## Sr2Pd2Ge (space group Fdd2, No. 43)
r2SCAN+rVV10 results
unit cell volume (Z = 8): 940.4 Å³

## LaPdGa2 (space group Cmmm, No. 65)
PBE results
unit cell volume (16 atoms): 347.3 Å³

## TiV2C (space group Cmcm, No. 63)
r2SCAN results
unit cell volume (16 atoms): 183.2 Å³

## Li2InGaSSe3 (space group P1, No. 1)
r2SCAN results
unit cell volume: 190.9 Å³
number of formula units Z: 1
volume per atom: 23.87 Å³

## MgHgS2 (space group C2/c, No. 15)
PBEsol results
unit cell volume: 339.6 Å³
number of atoms in the cell: 16

## LuCu2Si2 (space group I4/mmm, No. 139)
PBE results
unit cell volume (10 atoms): 154.5 Å³
volume per atom: 15.45 Å³

## Zr4C2AsSe (space group P-6m2, No. 187)
r2SCAN+rVV10 results
unit cell volume: 131.0 Å³
number of formula units Z: 1

## RbNaBr2 (space group R-3m, No. 166)
r2SCAN results
unit cell volume (hexagonal axes, 12 atoms): 399.1 Å³
volume per atom: 33.26 Å³

## Tl4NiPtBr8 (space group I4/mmm)
r2SCAN results
unit cell volume (28 atoms): 964.1 Å³

## ThNi8Si5 (space group I4/mcm)
r2SCAN results
unit cell volume: 690.5 Å³
number of formula units Z: 4

## LaCuSb (space group P63/mmc, No. 194)
BEEF-vdW results
unit cell volume: 304.4 Å³
number of formula units Z: 4

## LiPbBr3 (space group Pnma)
r2SCAN+rVV10 results
unit cell volume: 527.2 Å³
number of atoms in the cell: 20

## CdSnO2 (space group P4mm, No. 99)
LDA results
unit cell volume (Z = 1): 64.90 Å³

## Ga3O3N (space group Ima2)
r2SCAN results
unit cell volume (Z = 4): 287.3 Å³

## Y3Pd4Ga4 (space group Immm)
r2SCAN results
unit cell volume: 416.2 Å³
number of formula units Z: 2

## YCu2GeSi (space group I4mm)
AM05 results
unit cell volume: 157.5 Å³
number of atoms in the cell: 10